Computed values

compound & symmetry & case & method & static permittivity, as AMSET was given it & polar phonon's effective energy [meV] \\
\hline
BiAuBa$_{2}$ & Fm$\bar{3}$m, no. 225 & temperature: 300, bands: hse06, carriers: holes, doping: 19 & phonons at Γ and the response to a field (r2SCAN+rVV10) & 28.4 & 12 \\
In$_{4}$Se$_{3}$S & P6$_{3}$mc, no. 186 & - & phonons at Γ and the response to a field (r2SCAN+rVV10) & 9.4 & 29 \\
ZnLuCsTe$_{3}$ & Cmcm, no. 63 & - & phonons at Γ and the response to a field (r2SCAN+rVV10) & 11.2 & 16 \\
Ag2CdSiTe4 & I-4 & temperature: 600, bands: hse06, carriers: holes, doping: 19 & phonons at Γ and the response to a field (r2SCAN+rVV10) & 11.2 & 18 \\
rocksalt CdS & - & - & phonons at Γ and the response to a field (r2SCAN+rVV10) & 26.2 & 34 \\